{"compound": "monoclinic BaAl₄Se₇", "space_group": "Pc", "method": "LAK", "E_f [eV/atom]": -1.2}
{"compound": "trigonal LiAgPtF₆", "space_group": "P3̄1c", "method": "r2SCAN meta-GGA", "hull distance [meV per atom]": 10, "cohesive energy (E_coh) [eV/atom]": 3.60, "density ρ [g/cm3]": 5.73, "SOC-corrected formation energy [eV/atom]": -1.905}
{"compound": "alpha-quartz-type BAsO₄", "system": "(101̄2) slab, O termination above O and BAsO₄, from the bulk band edges", "method": "HSE06 hybrid DFT", "surface IP [eV]": 11.3}
{"compound": "monoclinic CaBiO₂Cl", "space_group": "P2₁/m", "method": "r2SCAN meta-GGA", "stiffness coefficient c44 [GPa]": 46.0, "stiffness coefficient c55 [GPa]": 21.8, "stiffness coefficient c66 [GPa]": 12.8, "stiffness coefficient c15 [GPa]": -3.7, "stiffness coefficient c25 [GPa]": -10.8, "stiffness coefficient c35 [GPa]": -8.1}
{"compound": "tetragonal Li₂InGaO₄", "space_group": "I4̄", "system": "at a pressure of 6 GPa", "method": "DFT-LDA", "volume [Å³ per atom]": 11}
{"compound": "alpha-MoO₃", "space_group": "Pnma", "system": "Cl_O defect, on the 4c site with fractional coordinates (0.23, 0.25, 0.03)", "method": "r2SCAN+rVV10 with HSE06 band edges", "remark": "further charges may be stable", "ZPL (h⁺ capture at q = 0) [eV]": 2.13, "relaxation energy for hole capture in charge state 0 [eV]": 0.59, "average phonon energy for hole capture in charge state 0 [meV]": 82, "lower bound to the Huang-Rhys S factor for hole capture at a centre in charge state 0": 7.2, "classical barrier ΔE_b for non-radiative hole capture in the 0 charge state [eV]": 1.00, "E_em (radiative h⁺ capture, initial charge 0) [eV]": 1.54}
{"compound": "cubic YRu₂", "space_group": "Fd3̄m", "method": "r2SCAN meta-GGA", "ε_1 at 633 nm": -25, "dielectric loss factor ε″ at 633 nm wavelength": 43}
{"compound": "hexagonal LaPdP", "space_group": "P6₃/mmc", "system": "mobile holes (h⁺)", "method": "r2SCAN + SOC", "remark": "The undoped crystal's own electrons and holes change the coefficient by 10 μV/K or more up to 10²⁰ per cm³ at 300 K, up to 10²¹ at 600 K and up to 10²¹ at 900 K, and the second set's often at heavier doping and lower temperature too. Those values, of which some even have their sign reversed, hang on the overlap, and on giving electrons and holes the same relaxation time. r2SCAN can close a real gap. HSE06 gives these bands no gap", "thermopower at 900 K for a doping level of 1e+20 cm⁻³ [μV K⁻¹]": -4, "thermopower at 900 K for a doping level of 1e+21 cm⁻³ [μV K⁻¹]": 21}
{"compound": "monoclinic Ca₂Zn₂P₃", "space_group": "C2/m", "system": "mobile holes (h⁺)", "method": "HSE06 + SOC", "thermopower at 600 K for a doping level of 1e+18 cm⁻³ [μV K⁻¹]": 561, "thermopower at 600 K for a doping level of 1e+19 cm⁻³ [μV K⁻¹]": 364, "thermopower at 600 K for a doping level of 1e+20 cm⁻³ [μV K⁻¹]": 170, "thermopower at 600 K for a doping level of 1e+21 cm⁻³ [μV K⁻¹]": 24}
{"compound": "tetragonal Zr₂TiO₆", "space_group": "P4₂/mnm", "method": "r2SCAN meta-GGA", "volume [Å³ per atom]": 12}
{"compound": "monoclinic Rb₂Ba₃I₈", "space_group": "C2/m", "method": "r2SCAN+rVV10", "bulk modulus [GPa]": 10}
{"compound": "trigonal NaTlMoBr₆", "space_group": "P3̄1c", "method": "r2SCAN+U+rVV10", "mean local plus induced spin moment per Mo atom [Bohr magnetons]": 2}
{"compound": "monoclinic Zr₂IrGe", "space_group": "P2₁/m", "method": "r2SCAN meta-GGA", "n(Zr 4d) per atom summed over filled states": 3.0, "normalized first moment of the occupied Zr 4d projected density of states about E_F [eV]": -2.44, "n(Ir 5d) per atom summed over filled states": 7.9, "normalized first moment of the occupied Ir 5d projected density of states about E_F [eV]": -3.34, "n(Ge 4s) per atom summed over filled states": 1.4, "normalized first moment of the occupied Ge 4s projected density of states about E_F [eV]": -9.14}
{"compound": "CoSb2-type IrN₂", "system": "biaxial ε_∥ = -1.5%, (100) plane", "method": "HSE06 hybrid DFT", "calculated lowest direct bandgap [eV]": 1.812, "average of the two in-plane principal stresses (tension taken as positive) [GPa]": -16.27}
{"compound": "Ba3Sn2P4", "space_group": "P21/c", "system": "Se on P's site, site 4e at 0.07 0.68 0.2", "method": "r2SCAN+rVV10 with HSE06 band edges", "remark": "further charges may be stable", "(1+/1−) defect level above the top of the valence band [eV]": 1.28, "(1+/1−) defect level below the bottom of the conduction band [eV]": 0.07}
{"compound": "triclinic Sr₁₆Cu₈O₂₃", "space_group": "P1̄", "method": "HSE06 hybrid DFT", "maximum absolute site-projected moment within Cu spheres [Bohr magnetons]": 0.64}
{"compound": "orthorhombic Ba₂Pt₂SnSbGe₄", "space_group": "Amm2", "method": "HSE06 hybrid DFT", "mean density of states in a window of roughly ±0.2 eV centred on E_F [states/eV per atom]": 0.302}
{"compound": "Ca-Zr-Mg-P glass (20 at.% Zr, 5 at.% Mg and 5 at.% P, balance Ca)", "method": "r2SCAN meta-GGA", "remark": "a learned potential made the glass; the alloy has partly unmixed; this method failed its lab check", "thermal conductivity at 600 K [W/m-K]": 11.9}
{"compound": "tetragonal ordered Cs₀.₅Rb₁.₅Te", "space_group": "P4̄m2", "method": "r2SCAN+rVV10", "volume [Å³ per atom]": 53}
{"compound": "rhombohedral CaBiO₃", "space_group": "R3", "method": "r2SCAN + SOC", "remark": "The undoped crystal's own electrons and holes change the coefficient by 10 μV/K or more up to 10¹⁹ per cm³ at 900 K, and the second set's often at heavier doping and lower temperature too. Those values hang on the gap, and on giving electrons and holes the same relaxation time. r2SCAN usually makes a gap too narrow. HSE06 gives these bands a gap of 1.66 eV", "intrinsic σ/τ at 600 K [×10¹⁸ per Ω m s]": 0.00039, "intrinsic σ/τ at 900 K [×10¹⁸ per Ω m s]": 0.023}
{"compound": "orthorhombic K₂ZnTe₂", "space_group": "Ibam", "system": "mobile holes (h⁺)", "method": "HSE06 + SOC", "thermopower at 900 K for a doping level of 1e+18 cm⁻³ [μV K⁻¹]": 715, "thermopower at 900 K for a doping level of 1e+19 cm⁻³ [μV K⁻¹]": 517, "thermopower at 900 K for a doping level of 1e+20 cm⁻³ [μV K⁻¹]": 320, "thermopower at 900 K for a doping level of 1e+21 cm⁻³ [μV K⁻¹]": 130}
{"compound": "orthorhombic Ca₅Sn₂Te₂", "space_group": "Cmce", "method": "r2SCAN+rVV10", "hull distance [meV per atom]": 0.0, "cohesive energy (E_coh) [eV/atom]": 3.87, "density ρ [g/cm3]": 4.22, "SOC-corrected formation energy [eV/atom]": -1.308}
{"compound": "BaRh2Si2", "space_group": "P21/c", "system": "(010) surface, 10.0 Å film", "method": "PET-OMAD-S (machine-learned potential)", "surface energy [J/m²]": 1.3}
{"compound": "rhombohedral ordered Ba₀.₅Sr₀.₅S", "space_group": "R3̄m", "system": "electron transport", "method": "HSE06 + SOC", "thermopower at 600 K for a doping level of 1e+18 cm⁻³ [μV K⁻¹]": -588, "thermopower at 600 K for a doping level of 1e+19 cm⁻³ [μV K⁻¹]": -390, "thermopower at 600 K for a doping level of 1e+20 cm⁻³ [μV K⁻¹]": -201, "thermopower at 600 K for a doping level of 1e+21 cm⁻³ [μV K⁻¹]": -63}
{"compound": "rhombohedral Ag₃Al", "space_group": "R3", "method": "r2SCAN meta-GGA", "Ag–Al nearest-neighbor distance [Å]": 2.58, "smallest aluminum–aluminum separation d_min [Å]": 2.70}
{"compound": "Au4Al", "space_group": "P213", "method": "r2SCAN meta-GGA", "remark": "metallic, and in good metals electrons carry most of the heat", "Wiedemann–Franz estimate of κ_e at room temperature [W/m-K]": 15, "B/G": 7.57, "longitudinal acoustic velocity [km s⁻¹]": 3.24, "transverse acoustic velocity [km s⁻¹]": 1.09, "mean acoustic wave velocity [km s⁻¹]": 1.24, "characteristic Debye temperature Θ [K]": 143, "minimum phonon thermal conductivity [W/m-K]": 0.46}
{"compound": "cubic Ba₃P₂", "space_group": "Ia3̄", "system": "(110) slab, P termination above 2 Ba, from the bulk band edges", "method": "HSE06 hybrid DFT", "CBM depth below vacuum [eV]": 1.7}
{"compound": "Ti2NbAl", "space_group": "Fm-3m", "method": "r2SCAN meta-GGA", "remark": "the magnetic order is undecided", "maximum on-site magnetic moment [Bohr magnetons]": 0.17, "magnetization [T]": 0.00, "modulus of the electron spin polarization P(E_F) [%]": 0.00, "ferromagnetic stabilization energy relative to the lowest competing magnetic order [meV per magnetic atom]": 0.0}
{"compound": "trigonal Fe₂Mn", "space_group": "P3̄m1", "method": "DFT-LDA", "volume [Å³ per atom]": 10}
{"compound": "orthorhombic BaPd₅Al₂", "space_group": "Immm", "method": "r2SCAN meta-GGA", "partial DOS of Ba 5d states at E_F per eV and Ba atom": 0.36, "partial DOS of Pd 4d states at E_F per eV and Pd atom": 0.13, "partial DOS of Al 3p states at E_F per eV and Al atom": 0.32}
{"compound": "Ba2SrGa2As4", "space_group": "C2/m", "system": "electrons", "method": "HSE06 + SOC", "thermopower at 900 K for a doping level of 1e+18 cm⁻³ [μV K⁻¹]": -144, "thermopower at 900 K for a doping level of 1e+19 cm⁻³ [μV K⁻¹]": -261, "thermopower at 900 K for a doping level of 1e+20 cm⁻³ [μV K⁻¹]": -211, "thermopower at 900 K for a doping level of 1e+21 cm⁻³ [μV K⁻¹]": -35}
{"compound": "monoclinic Tl₃RhPa₂Se₆", "space_group": "C2/m", "method": "r2SCAN+rVV10", "magnetization [T]": 0.066, "spin polarization of the density of states at the Fermi level [%]": 49}